[r²SCAN shifted to the HSE06 gap] cadmium tellurate [P2/c, No. 13]: calculated energy difference ΔE (absorption onset minus band gap) = 0.70 eV, direct absorption edge (α = 10 μm⁻¹) = 4.05 eV, absorption coefficient at 589 nm from direct transitions = 0.00 per μm, ideal solar cell efficiency for a 0.5 μm thick absorber with direct absorption only = 3.9 %
[r²SCAN+rVV10] Cu2MoSe4 [P-42m, No. 111], two-dimensional (2D) nanosheet, 1 layer: cleavage energy = 0.30 J m⁻²